Calculated properties

Compound; Symmetry; Functional; Remark; E_f [eV atom⁻¹]
Li5Zr2; R-3m; r²SCAN; -; 0.39
TiCo2Pt; P4/mmm; r²SCAN; -; -0.49
tetragonal HfZr2TiO8; I-4; GGA-PBE; doubtful: it includes the strain energy of another functional's geometry; -3.34
triclinic Li11Si6As5Te22; P1; r2SCAN+rVV10; -; -0.45
orthorhombic CsBa2PtAu2; Cmcm; GGA-PBE; -; -0.58
cubic AuGa2; Fm-3m; GGA-PBEsol; -; -0.25
orthorhombic BeGeN2; Pmc2_1; r²SCAN; -; -0.77
Cs2MgBr4; Fd-3m; r²SCAN; -; -1.85
orthorhombic calcium heptafluorotantalate (CaTaF7); Pmmn; HSE; -; -3.67
tetragonal PaAs2; P4/nmm; GGA-PBEsol; -; -0.94
cubic Ca3AsCl3; Pm-3m; GGA-PBEsol; -; -2.04
orthorhombic I3Cl; Pmmn; r2SCAN+rVV10; -; -0.14
RuMo3Si8; Cmmm; PET-OMAD-S (machine-learned potential); -; -0.25
CaCo3(P2O7)2; P21/c; r2SCAN+U; -; -2.38
HfZrCO; P4/mmm; r²SCAN; -; -1.81
CaNi2Si2; I4/mmm; GGA-PBEsol; -; -0.69
rhombohedral Sc2GeO; R-3m; r²SCAN; -; -1.85
hexagonal Ba5In3Ga2Bi; P-6m2; r²SCAN; -; -0.69
orthorhombic NaMg2Pd2Pt; Cmmm; r²SCAN; -; -0.44
tetragonal SnI2Cl6; I4/m; optB86b-vdW; -; -0.67
monoclinic AgAlGe2O6; C2/c; r²SCAN; -; -1.91
LuAlB2O6; C2/c; r²SCAN; -; -3.12
tetragonal Pb2Th5O12; I4/mmm; GGA-PBEsol; -; -3.35
cubic BaLaTl2; Fm-3m; r2SCAN+rVV10; -; -0.47